First-principles data

Interstitial O in HfTiC2 [R-3m] was studied in DFT (r2SCAN), where its change in total magnetization of the cell upon insertion of one O atom equals 0.00 μB.